DFT results

Q: What does r²SCAN give for Ga3CuZr3 (C2/m, #12)?
A: The total magnetic moment is 0.48 μB per formula unit.

Q: What does r²SCAN+U give for Al2MnTeO8 (Cmmm, #65)?
A: The total magnetic moment is 0.00 μB per formula unit.

Task: estimate the r²SCAN result for Eu5O10Se2Br3 (C2/m, #12).
Answer: total magnetic moment 30.0 μB per formula unit

Q: What does GGA-PBEsol give for MnFe2Pd3Ni6 (Pm) (remark: another spin order may be lower)?
A: The total magnetic moment is 14.24 μB per formula unit.

Q: What does r²SCAN give for SnCuSi3As3 (Cm, #8)?
A: The total magnetic moment is 0.00 μB per formula unit.

Task: estimate the r²SCAN result for CuAlGeSiAs4 (I-4).
Answer: total magnetic moment 0.00 μB per formula unit

Task: estimate the r²SCAN result for δ′-Al3Li.
Answer: total magnetic moment 0.00 μB per formula unit

Q: What does r²SCAN give for AuBO2 (I-4m2, #119)?
A: The total magnetic moment is 0.00 μB per formula unit.

Task: estimate the HSE result for Zn3In2MoO9 (Cmcm).
Answer: total magnetic moment 0.00 μB per formula unit

Q: What does GGA-PBEsol give for BiAlIrRu2Ti3Na (I-4m2, #119)?
A: The total magnetic moment is 0.00 μB per formula unit.

Task: estimate the AM05 result for Ni2Co5 (C2/m, #12).
Answer: total magnetic moment 9.43 μB per formula unit

Task: estimate the r²SCAN result for NiCoSi (P4/nmm) (remark: another spin order may be lower).
Answer: total magnetic moment 0.84 μB per formula unit

Task: estimate the r²SCAN+U result for Rb2UF6 (Cmcm).
Answer: total magnetic moment 2.00 μB per formula unit

Task: estimate the r²SCAN+U result for nickel(II) niobate (C2/m, #12).
Answer: total magnetic moment 0.00 μB per formula unit

Task: estimate the r²SCAN result for Ti2CuKS4 (R-3m, #166) (remark: the magnetic order is undecided).
Answer: total magnetic moment 1.88 μB per formula unit

Task: estimate the r²SCAN result for Ta3YN6 (P2_1/m, #11).
Answer: total magnetic moment 0.00 μB per formula unit

Q: What does r²SCAN give for Ni5Fe14Ge10 (Amm2, #38) (remark: the magnetic order is undecided)?
A: The total magnetic moment is 15.69 μB per formula unit.

Q: What does HSE give for SrBe4CdAs4 (P-3m1)?
A: The total magnetic moment is 0.00 μB per formula unit.

Q: What does r²SCAN give for Ba2Ti2O5 (P4/mmm)?
A: The total magnetic moment is 0.00 μB per formula unit.

Task: estimate the r²SCAN result for Ni6CoHf2 (C2/m, #12).
Answer: total magnetic moment 2.29 μB per formula unit

Q: What does LDA (VWN) give for Co4Ti3Mg (R-3m, #166)?
A: The total magnetic moment is 1.19 μB per formula unit.

Q: What does r²SCAN give for Ni4ScSi3 (P2_1/m, #11)?
A: The total magnetic moment is 0.00 μB per formula unit.

Q: What does r²SCAN+rVV10 give for Sc2CsSb2 (I4/mmm, #139) (remark: the magnetic order is undecided)?
A: The total magnetic moment is 0.00 μB per formula unit.

Q: What does GGA-PBE give for Nb4GaS8 (F-43m, #216)?
A: The total magnetic moment is 0.00 μB per formula unit.

Task: estimate the PBEsol+U+SOC result for PrVO3 (Pm-3m) (remark: another spin order may be lower).
Answer: total magnetic moment 2.15 μB per formula unit

Task: estimate the HSE result for Ga5Sc4La6BO24 (I-4c2, #120).
Answer: total magnetic moment 0.00 μB per formula unit

Q: What does r²SCAN give for tetragonal arsenic anhydride?
A: The total magnetic moment is 0.00 μB per formula unit.

Q: What does r²SCAN give for PtZr3 (I-42m, #121)?
A: The total magnetic moment is 0.00 μB per formula unit.

Q: What does GGA-PBEsol give for Ni3Fe (P4/mmm, #123) (remark: not the ground state)?
A: The total magnetic moment is 0.33 μB per formula unit.

Q: What does GGA-PBEsol give for Ni6CoSb (P4/mmm, #123) (remark: other calculations of this phase find no net moment)?
A: The total magnetic moment is 4.07 μB per formula unit.

Task: estimate the r²SCAN+U result for Sr17Ti14O45 (Pmm2).
Answer: total magnetic moment 0.00 μB per formula unit

Q: What does r²SCAN+rVV10 give for CrIn24As7Te24 (Cm, #8)?
A: The total magnetic moment is 0.00 μB per formula unit.